TaCrN$_2$ [Cm]; DFT (PBEsol); unit cell volume (8 atoms) 76.82 Å³
Ag$_4$CoFePd$_6$ [I4/mmm]; EAM (force field) (remark: not the ground state); unit cell volume 357.9 Å³; number of formula units Z 2
HfTi2SnS8 [P3m1]; r2SCAN+D3(BJ); unit cell volume 254.3 Å³; number of atoms in the cell 12
Cu3Mg [Pm-3m]; r2SCAN-L; cell volume V (Z = 1) 52.43 Å³
3R-MoSe2 [R3m]; PBE+D3(BJ); cell volume V (hexagonal axes) 177.3 Å³; number of atoms in the cell 9
Zn$_2$CdSe$_3$ [I$\bar{4}$m2]; DFT-LDA; unit-cell volume (12 atoms) 278.4 Å³
SnCoPa [F$\bar{4}$3m]; r2SCANh; unit-cell volume 258.2 Å³; number of formula units Z 4
Ga3Te2 [R-3m]; r2SCAN+rVV10; unit-cell volume (hexagonal axes, Z = 12) 1710 Å³
Ga4AlSb4As [I-4m2]; r2SCAN meta-GGA; cell volume 554.4 Å³; number of formula units Z 2
KAuO$_2$ (potassium aurate(III)) [Cmcm]; MACE-MPA-0 (machine-learned potential); unit cell volume 335.8 Å³; number of atoms in the cell 16; volume per atom 20.99 Å³
MnTe (manganese monotelluride) [I$\bar{4}$m2]; r2SCAN meta-GGA; cell volume 125.7 Å³; number of formula units Z 2; volume per atom 31.43 Å³
Cd$_2$MgSSe$_2$ [Imm2]; PET-OMat-S (machine-learned potential); conventional cell volume (Z = 2) 329.9 Å³